First-principles data

Calculations on NbWRhAl (space group P4mm) with PBEsol+SOC yield a calculated band gap of 0.00 eV.
Calculations on hexagonal LiBH4 (space group P63mc) with HSE06 yield a calculated band gap of 8.13 eV.
With r2SCAN, we obtain for Mo3GaC (space group Pm-3m) a calculated band gap of 0.00 eV.
With HSE06, we obtain for ThTe₂BrCl (space group P1̄, No. 2) a calculated band gap of 0.77 eV.